DFT results

CaTiPt6 (P4/mmm) by DFT (PBEsol) -> conventional cell volume 124.3 Å³, number of formula units Z 1
CdSnO2 (P4mm) by DFT (LDA) -> volume of the conventional unit cell (Z = 1) 64.19 Å³
FeBi2F8 (C2/m) by DFT (PBEsol) -> unit cell volume 317.4 Å³, number of formula units Z 2, volume per atom 14.43 Å³
CaAuZn2Sn (I4mm) by r²SCAN+SOC -> cell volume 213.4 Å³, number of atoms in the cell 10
MnFe5In4 (P4/mmm) by DFT (PBEsol) -> cell volume V 145.2 Å³, number of atoms in the cell 10, volume per atom 14.52 Å³
Cs2LiLuCl6 (R-3m) by DFT (r2SCAN) -> volume of the conventional unit cell (hexagonal axes) 1728 Å³, number of atoms in the cell 60
Li2YLuS4 (I-4m2) by optB88-vdW -> unit cell volume (16 atoms) 320.3 Å³, volume per atom 20.02 Å³
Rb2ScReO6 (Fm-3m) by DFT (r2SCAN) -> cell volume V 529.2 Å³, number of atoms in the cell 40
LaTlSe2 (P63/mmc) by DFT (r2SCAN) -> cell volume V 259.3 Å³, number of atoms in the cell 8
ordered Al0.25Ga0.75P (Amm2) by PBEsol+D3(BJ) -> cell volume V (16 atoms) 339.1 Å³
Ca2Ge4Se3S3 (P2/m) by DFT (PBEsol) -> unit cell volume 261.4 Å³, number of formula units Z 1
Rb3NaU2S6 (C2/m) by r²SCAN+rVV10 -> cell volume 664.8 Å³, number of formula units Z 2
chalcopyrite ZnSnAs2 (I-42d) by vdW-DF3-opt2 -> cell volume 410.4 Å³, number of atoms in the cell 16
RbWO3 (Pm-3m) by DFT (r2SCAN) -> volume of the conventional unit cell 62.45 Å³, number of formula units Z 1
Zr3CoGa3 (Cmcm) by DFT (r2SCAN) -> volume of the unit cell 498.1 Å³, number of formula units Z 4
cuprite-type Ag2O by optB88-vdW -> volume of the conventional unit cell (6 atoms) 111.5 Å³
Na2ScCl5 (P4/mmm) by PET-OMat-S (machine-learned potential) -> volume of the conventional unit cell 242.2 Å³, number of atoms in the cell 8
ZrTiGe2 (Pmma) by DFT (PBEsol) -> unit cell volume 137.0 Å³, number of formula units Z 2, volume per atom 17.12 Å³
Ho3(SeO3)4F (P63mc) by DFT (r2SCAN) -> unit cell volume (40 atoms) 620.4 Å³
L21 Co2FeSi by PBE+D3 -> unit cell volume (Z = 4) 172.5 Å³
ordered Hg0.5Cd0.5S0.5Te0.25Se0.25 (P4/mmm) by hybrid DFT (HSE06) -> unit-cell volume (8 atoms) 186.7 Å³
Ni2Cu2In3 (Fmm2) by DFT (PBEsol) -> unit-cell volume 415.6 Å³, number of formula units Z 4
ordered PtSe1.2Te0.8 (P3m1) by HSE06+D3(BJ) -> volume of the conventional unit cell (15 atoms) 307.9 Å³, volume per atom 20.53 Å³
PdGe2 (C2/m) by DFT (r2SCAN) -> unit cell volume (12 atoms) 210.5 Å³, volume per atom 17.54 Å³